DFT results

Task: estimate the r2SCAN+rVV10 with HSE06 band edges result for Ru(0001)/GaN(11−20).
Answer: electron barrier height 1.25 eV
In the lab, Ru on GaN shows a Schottky barrier for electrons of 1.04 eV (n-type, Pt/Ru bilayer contact, C-V).

Q: What does r2SCAN with HSE06 band edges give for Hf5Si3 on Si(110), with segregated Ir (remark: this method failed its lab check)?
A: The electron barrier height is 0.29 eV and the hole barrier height is 0.83 eV.

Task: estimate the r2SCAN+rVV10 with HSE06 band edges result for Fm-3m TiC(100) on P-4m2 InGaAs2(100) [zincblende (110)] (remark: this method failed a lab check: a barrier's change between two metals on one substrate).
Answer: electron barrier height -0.430 eV and hole barrier height 0.989 eV

Task: estimate the r2SCAN+rVV10 with HSE06 band edges result for PaAs2(001) deposited on NiO(100) (remark: this method failed a lab check: a barrier's change between two metals on one substrate).
Answer: electron barrier height 2.25 eV and hole barrier height 2.38 eV

Q: What does r2SCAN with hybrid band edges give for amorphous Zr0.9Al0.1O1.19N0.51 on GaN (remark: a learned potential made the glass; this method failed a lab check: barrier for electrons)?
A: The conduction band offset (Zr0.9Al0.1O1.19N0.51 minus GaN) is 0.692 eV.

Task: estimate the r2SCAN+rVV10 with HSE06 band edges result for Pnma Pd3B(110) on Fm-3m NaBr(100) (remark: this method failed a lab check: a barrier's change between two metals on one substrate).
Answer: electron barrier height 2.08 eV and hole barrier height 3.25 eV

Task: estimate the r2SCAN+rVV10 with HSE06 band edges result for ZrGe2(001) deposited on FeP2(001) (remark: this method failed a lab check: a barrier's change between two metals on one substrate).
Answer: electron barrier height 0.81 eV and hole barrier height 0.81 eV

Task: estimate the r2SCAN+rVV10 with HSE06 band edges result for TiSi(001) deposited on ZnSe(110) (remark: this method failed a lab check: a barrier's change between two metals on one substrate).
Answer: electron barrier height 0.81 eV and hole barrier height 1.53 eV

Task: estimate the r2SCAN with HSE06 band edges result for LaTe/SiGe(110) (remark: this method failed its lab check).
Answer: electron barrier height 0.68 eV and hole barrier height 0.35 eV

Task: estimate the r2SCAN+rVV10 with HSE06 band edges result for Co2Al9(001) deposited on InGaSb2(001) [zincblende (100)] (remark: this method failed a lab check: a barrier's change between two metals on one substrate).
Answer: electron barrier height 0.07 eV and hole barrier height 0.04 eV

Q: What does r2SCAN with HSE06 band edges give for ZrVSi on AlN(000-1) (remark: this method failed its lab check)?
A: The electron barrier height is 2.63 eV and the hole barrier height is 2.98 eV.

Q: What does r2SCAN with HSE06 band edges give for V3Rh/CdZnTe2(001) (remark: this method failed its lab check)?
A: The electron barrier height is 1.01 eV and the hole barrier height is 0.47 eV.